{"compound": "Gd2SnBr2", "space_group": "P-3m1", "method": "r2SCAN+rVV10", "¹¹⁹Sn quadrupole splitting [mm/s]": 0.21}